Calculated properties

[an independent-particle absorption spectrum (r2SCAN+rVV10, shifted to HSE06's gap)] ICl (P21/c): birefringence Δn at 589 nm = 0.773, refractive index at 589 nm = 2.58, calculated optical absorption edge minus bandgap = 0.20 eV